Calculated properties

HSE run on Al₂Mg₃Sb₄ (P3̄m1, #164) finished: net moment = 0.00 μB/formula unit
r2SCAN+rVV10 run on OsAgLi₂Cl₈ (P1̄, #2) finished: net moment = 0.00 μB/formula unit
r²SCAN run on Ga₃Hf₂C₄ (P6₃/mmc, #194) finished: net moment = 0.00 μB/formula unit
r²SCAN run on TaON (Pnma) finished: net moment = 0.00 μB/formula unit